| Formula | Symmetry | Functional | G-modulus [GPa] | Modulus of elasticity [GPa] | Poisson's ratio σ | Mass per unit volume [g cm⁻³] | Hydrostatic bulk modulus [GPa] | Universal anisotropic index |
|---|---|---|---|---|---|---|---|---|
| Hf1 Ru1 Ti2 | Immm | r²SCAN | 80.7 | 205 | 0.27 | 9.17 | 150 | 0.08 |